Calculated properties

formula	space group	system	method	remark	formation energy with Fermi level in mid gap [eV]
barite-type SrSO4	-	Sr-site Li (Li_Sr), growth conditions most conducive to defect formation	r2SCAN with HSE06 band edges	further charges may be stable	-0.79
BaV2TeO8	P21/c	F on O's site, site 4e at 0.37 0.54 0.95, in the growth that favours it most	r2SCAN with HSE06 band edges	-	0.60